Simulation summary

crystal	symmetry	case	experiment	functional	result
In₀.₇₅Sc₀.₂₅N	P6₃mc, hexagonal	random alloy	-	DFT-HSE06	theoretical band gap with spin-orbit coupling 1.78 eV
U₃PbCs₃Se₈	R3̄m, rhombohedral	-	-	r2SCAN+rVV10	theoretical band gap with spin-orbit coupling 0.00 eV
CuAgSbTe₃	P2₁/m, monoclinic	-	-	DFT-HSE06	theoretical band gap with spin-orbit coupling 0.00 eV
ZnIn6Sn2	C2/m	-	-	DFT-r2SCAN	theoretical band gap with spin-orbit coupling 0.00 eV
In₈Pt₃La₃	C2/m, monoclinic	-	-	DFT-r2SCAN	theoretical band gap with spin-orbit coupling 0.00 eV
C₄H₁₆Cl₄N₂O₂Pd	P2₁/c, monoclinic	-	-	DFT-HSE06	theoretical band gap with spin-orbit coupling 3.52 eV
Ag₂Pt₃	P3̄m1, trigonal	-	-	DFT-r2SCAN	theoretical band gap with spin-orbit coupling 0.00 eV
YPt5Sb	P4/mmm	-	-	DFT-HSE06	theoretical band gap with spin-orbit coupling 0.00 eV
Ru₆V₅Ta	Cmmm, orthorhombic	-	-	DFT-r2SCAN	theoretical band gap with spin-orbit coupling 0.00 eV
Sn₂Zn₄Sc₃	C2/m, monoclinic	-	-	DFT-r2SCAN	theoretical band gap with spin-orbit coupling 0.00 eV
Pt₈PdNi₂	C2/m, monoclinic	-	-	DFT-r2SCAN	theoretical band gap with spin-orbit coupling 0.00 eV
SnPdNiLaAs	P4/nmm, tetragonal	-	-	DFT-HSE06	theoretical band gap with spin-orbit coupling 0.00 eV
AuPdLa₂	Pmc2₁, orthorhombic	-	-	DFT-r2SCAN	theoretical band gap with spin-orbit coupling 0.00 eV
PtCs₄H₆	Im3̄m, cubic	-	-	r2SCAN+rVV10	theoretical band gap with spin-orbit coupling 0.00 eV
Zn₂Ge₂AsP₃	C2, monoclinic	temperature: 600, carriers: electrons, doping: 19	-	r2SCAN's bands with HSE06's correction to the gap (with spin-orbit coupling)	theoretical band gap with spin-orbit coupling 1.82 eV
Ir₂MgSi₂	P4/nmm, tetragonal	-	-	DFT-r2SCAN	theoretical band gap with spin-orbit coupling 0.00 eV
RuAcSiH	P4/nmm, tetragonal	-	-	DFT-HSE06	theoretical band gap with spin-orbit coupling 0.00 eV
Ag2GaTe3	Cc	-	-	r2SCAN+rVV10	theoretical band gap with spin-orbit coupling 0.00 eV
GaP₀.₅As₀.₅	P6₃mc, hexagonal	random alloy	undoped GaP0.5As0.5 (alloy, F-43m): band gap 2.05 eV	DFT-HSE06	theoretical band gap with spin-orbit coupling 1.70 eV
Hg₂KRbAs₂	P3̄m1, trigonal	-	-	r2SCAN+rVV10	theoretical band gap with spin-orbit coupling 0.00 eV
Ni₃W	Pmmn, orthorhombic	-	-	DFT-r2SCAN	theoretical band gap with spin-orbit coupling 0.00 eV
Ga₁.₂₅Al₀.₇₅O₃	R3̄c, rhombohedral	random alloy	-	DFT-HSE06	theoretical band gap with spin-orbit coupling 5.58 eV; theoretical least direct gap 5.79 eV; theoretical gap bowing 1.65 eV
Ag₀.₆₂₅Cu₀.₃₇₅InSe₂	I4̄2d, tetragonal	random alloy	-	DFT-HSE06	theoretical band gap with spin-orbit coupling 0.81 eV; theoretical gap bowing 0.13 eV
SnYb₂Ge₂	P4/mbm, tetragonal	-	-	DFT-r2SCAN	theoretical band gap with spin-orbit coupling 0.00 eV
HgPd₅P	P4/mmm, tetragonal	-	-	DFT-r2SCAN	theoretical band gap with spin-orbit coupling 0.00 eV
Fe6IrPt5	Immm	-	-	DFT-r2SCAN	theoretical band gap with spin-orbit coupling 0.00 eV
IrAu8	I4/mmm	-	-	DFT-r2SCAN	theoretical band gap with spin-orbit coupling 0.00 eV
SnGaSr₂Se₅	Cmc2₁, orthorhombic	-	-	DFT-HSE06	theoretical band gap with spin-orbit coupling 0.00 eV
AuPd₈Te₂	C2/m, monoclinic	-	-	DFT-r2SCAN	theoretical band gap with spin-orbit coupling 0.00 eV
IrMgLaGe₂	I4̄m2, tetragonal	-	-	DFT-r2SCAN	theoretical band gap with spin-orbit coupling 0.00 eV
Pd₄Sr₃Sb₄	Immm, orthorhombic	-	-	r2SCAN+rVV10	theoretical band gap with spin-orbit coupling 0.00 eV
SnAl₄Ag₁₅	P4/mmm, tetragonal	-	-	DFT-r2SCAN	theoretical band gap with spin-orbit coupling 0.00 eV